First-principles data

* As2SeS2 (#33): r2SCAN+D4 theoretical band gap 2.04 eV; vs measured: As2SeS2 (amorphous): optical gap 2.1 eV
* barium neodymium gallium oxide Ba2NdGaO5 (#4): hybrid DFT (HSE06) (remark: 4f levels left out) theoretical band gap 5.01 eV